Calculated properties

At the r²SCAN level, PdIn₂ (No. 225) shows a cell volume (12 atoms) of 261.7 Å³ and a volume per atom of 21.81 Å³.
According to OFR2, In₃AlP₂Sb₂ (No. 8) has a conventional cell volume (16 atoms) of 450.8 Å³.
According to WC, Ni₂GeSi (No. 11) has a unit-cell volume of 100.7 Å³ and a number of formula units Z of 2.
At the LDA level, AgInO2 (P3m1) shows a cell volume V of 61.66 Å³, a number of atoms in the cell of 4 and a volume per atom of 15.42 Å³.
At the HSE06 level, CsNbWO₆ (No. 74) shows a unit cell volume (36 atoms) of 557.6 Å³.
At the PET-OMAD-S (machine-learned potential) level, Sc₂GaN₃ (No. 164) shows a unit-cell volume of 63.33 Å³, a number of atoms in the cell of 6 and a volume per atom of 10.55 Å³.
At the r²SCAN level, Hg₃S₂Se (No. 36) shows a conventional cell volume of 652.3 Å³, a number of atoms in the cell of 24 and a volume per atom of 27.18 Å³.
At the PET-MAD-S 1.6 (machine-learned potential) level, ZrTa2C2 (Immm) shows a volume of the conventional unit cell (Z = 2) of 139.3 Å³.
According to r²SCAN, ZrTi₂Ga₂ (No. 127) has a unit-cell volume of 174.6 Å³, a number of formula units Z of 2 and a volume per atom of 17.46 Å³.
At the r²SCAN level, BeHPO₄·H₂O (No. 9) shows a cell volume V (Z = 4) of 374.4 Å³ and a volume per atom of 9.360 Å³.
According to PET-OMat-S (machine-learned potential), MnP-type NiSi (remark: doubtful: it relaxed to a cell whose proportions differ from the given one's by over 8%) has a unit cell volume (Z = 4) of 96.94 Å³ and a volume per atom of 12.12 Å³.
At the r²SCAN level, ScHf2Ir2PtBiSb2 (Imm2) shows a unit cell volume of 385.6 Å³, a number of formula units Z of 2 and a volume per atom of 21.42 Å³.